Calculated properties

formula & space group & functional & remark & result \\
\hline
NbTaP$_2$ & Pc & DFT-PBEsol & - & unit cell volume 124.2 Å³; number of formula units Z 2; volume per atom 15.52 Å³ \\
AgTa2S4 & P63/mmc & r²SCAN+rVV10 & - & unit cell volume (Z = 4) 552.2 Å³; volume per atom 19.72 Å³ \\
NbAu$_3$Te$_4$ & P$\bar{4}$3m & DFT-r2SCAN & - & unit cell volume (8 atoms) 247.6 Å³ \\
Ga$_2$Pt$_4$Y$_3$ & C2/m & DFT-r2SCAN & - & unit cell volume (18 atoms) 365.6 Å³; volume per atom 20.31 Å³ \\
Pt$_5$TiP & P4/mmm & PET-OMat-S (machine-learned potential) & - & unit cell volume (Z = 1) 108.2 Å³ \\
BV2 & P-3m1 & DFT-r2SCAN & - & unit cell volume 34.00 Å³; number of formula units Z 1; volume per atom 11.33 Å³ \\
AlGa$_3$Sb$_4$ & Pm & optB88-vdW & - & unit cell volume 243.3 Å³; number of formula units Z 1 \\
Cd$_4$TeS$_2$Se & Cm & DFT-PBEsol & - & unit cell volume (16 atoms) 445.3 Å³ \\
CuZnGa$_2$In$_2$O$_8$ & Pm & DFT-PBEsol & - & unit cell volume (Z = 1) 163.3 Å³ \\
AgCoSe$_2$O$_8$ & C2/m & r²SCAN+U & - & unit cell volume 318.2 Å³; number of atoms in the cell 24 \\
CuSrOTe & Cmcm & MACE-MPA-0 (machine-learned potential) & doubtful: it relaxed to a cell whose proportions differ from the given one's by over 8% & unit cell volume (16 atoms) 410.5 Å³; volume per atom 25.65 Å³ \\
bismuth copper selenium oxide & P4/nmm & revTPSS & - & unit cell volume 135.8 Å³; number of formula units Z 2 \\